{"formula": "NiZrO3", "sg": "R-3", "case": "in the unit cell of NiTiO3", "xc": "GAM", "highest spin magnetic moment among all atomic sites [μ_B]": 1.512}
{"formula": "Fr2LiGaF6", "sg": "P-3m1", "xc": "r²SCAN shifted to the HSE06 gap+SOC", "long-wavelength refractive index": 1.52, "electronic part of the relative permittivity (ε_el)": 2.31, "refractive index at a wavelength of 589 nm": 1.53, "optical anisotropy Δn in the long-wavelength limit": 0.003, "refractive-index anisotropy at 589 nm": 0.003, "Abbe's number": 85}
{"formula": "Ca2AuP", "sg": "Fm-3m", "xc": "GGA-PBEsol", "frequency of the lowest Γ-point optical mode (negative values denote imaginary frequencies) [cm-1]": 81.81}
{"formula": "aluminum fluoride", "sg": "P6_322", "xc": "r²SCAN", "heat of formation [eV per atom]": -3.8, "measured": "AlF3 (R-3c): formation enthalpy -1504 kJ/mol (298 K)"}
{"formula": "CuGeAsTe", "sg": "R3m", "case": "(0001)-oriented surface, outermost layer Cu, subsurface Te", "xc": "r²SCAN+rVV10", "electron work function [eV]": 4.0}
{"formula": "Cd3HgSeTe3", "sg": "P1", "case": "Ag_Cd (site 3 of 3), substituted fraction x = 1/12", "xc": "LDA", "calculated HOMO-LUMO gap [eV]": 0.000}
{"formula": "Ag2Cd2In2TeSe5", "sg": "P1", "xc": "mBEEF", "CBM effective mass [m₀]": 0.07}
{"formula": "Sr4LaSe5", "sg": "I4/mmm", "xc": "r²SCAN+rVV10", "electric field gradient (EFG) V_zz at lanthanum nuclei [×10²¹ V/m²]": -1.55, "EFG asymmetry parameter η at the La site": 0.00, "size of the La NMR quadrupolar coupling C_Q [MHz]": 7.71, "La NQR frequency ν_NQR (highest line) [MHz]": 1.65}